With r2SCAN, we obtain for PtRuHfMg (F-43m, no. 216) a Drude plasma frequency of 2.17 eV, a Fermi-surface rms average of vF of 5.64 ×10⁵ m/s and an interconnect figure of merit ρλ of 62.5 ×10⁻¹⁶ Ω m². Calculations on Zn4Pd5Nb (P4/mmm, no. 123) with r2SCAN yield a Drude plasma frequency of 5.38 eV, a Fermi-surface rms average of vF of 6.72 ×10⁵ m/s, an interconnect figure of merit ρλ of 12.3 ×10⁻¹⁶ Ω m², a plasma frequency along the direction where it is lowest of 5.24 eV, a highest plasma frequency ωp in any direction of 5.65 eV and a resistivity × MFP along the best axis of 12.0 ×10⁻¹⁶ Ω m². Calculations on Os2NiKO8 (C2/m, no. 12) with r2SCAN+U yield a Drude plasma frequency of 0.49 eV, a Fermi-surface rms average of vF of 1.17 ×10⁵ m/s, an interconnect figure of merit ρλ of 274 ×10⁻¹⁶ Ω m², a plasma frequency along the direction where it is lowest of 0.04 eV, a highest plasma frequency ωp in any direction of 0.81 eV and a resistivity × MFP along the best axis of 109 ×10⁻¹⁶ Ω m². Calculations on Al2FeTi (F-43m, no. 216) with r2SCAN yield a Drude plasma frequency of 1.60 eV, a Fermi-surface rms average of vF of 2.98 ×10⁵ m/s and an interconnect figure of merit ρλ of 58.1 ×10⁻¹⁶ Ω m².